First-principles data

1. Y$_4$SiSb$_2$Br (No. 139): r2SCAN total magnetic moment per formula unit 0.00 μ_B
2. Ba$_2$Ni$_3$N$_2$ (No. 41): r2SCAN total magnetic moment per formula unit 1.18 μ_B